Simulation summary

- tetragonal Ti2Pt2SnSi [P-4m2, no. 115]: PBEsol (remark: doubtful) static dielectric constant 24.7